When monoclinic RhBr3 (C2/m, monoclinic) is calculated with r²SCAN+rVV10, the unit cell volume (16 atoms) is 413.6 Å³. When hcp Co is calculated with r2SCAN, the volume of the conventional unit cell is 21.24 Å³ and the number of atoms in the cell is 2. When cubic AlFe4Co8Si3 (Pm-3m, cubic) is calculated with SevenNet-0 (machine-learned potential), the cell volume V (16 atoms) is 180.3 Å³ and the volume per atom is 11.27 Å³. We ran r²SCAN+U+rVV10 on Cs2VO3 (Cmcm) and found that its unit-cell volume (24 atoms) is 454.3 Å³. We ran PET-OMat-S (machine-learned potential) on orthorhombic Pt3Ag2IrMo2 (Pmm2, orthorhombic) and found that its unit-cell volume is 125.7 Å³, its number of formula units Z is 1 and its volume per atom is 15.71 Å³. We ran r2SCAN on Ca2Ga6Al (P-3m1) and found that its cell volume (Z = 1) is 175.7 Å³ and its volume per atom is 19.52 Å³. When B2 InYb is calculated with MS0, the unit cell volume is 53.05 Å³, the number of formula units Z is 1 and the volume per atom is 26.53 Å³. When monoclinic WCr3O8 (P2, monoclinic) is calculated with r²SCAN+U, the cell volume V is 120.6 Å³ and the number of atoms in the cell is 12. We ran PBE+D3 on rhombohedral AlGaIn2O6 (R3, rhombohedral) and found that its unit cell volume (hexagonal axes) is 335.3 Å³, its number of formula units Z is 3 and its volume per atom is 11.18 Å³. When monoclinic AcLa2Rb3Se6 (C2/m, monoclinic) is calculated with r²SCAN+rVV10, the volume of the unit cell is 825.4 Å³ and the number of atoms in the cell is 24. When Mo3Zn2AlN (Fd-3m) is calculated with r2SCAN, the unit cell volume is 1435 Å³ and the number of atoms in the cell is 112. We ran r2SCAN on tetragonal VZrTi2Ge2 (P-4m2, tetragonal) and found that its unit cell volume is 100.7 Å³ and its number of formula units Z is 1.